Computed values

Within PBE linear response, Co5Pt (R32) (transition: Curie) is found to have a Curie-Weiss temperature from linear response of 1859 K and a spin-wave bandwidth (linear response) of 764 meV.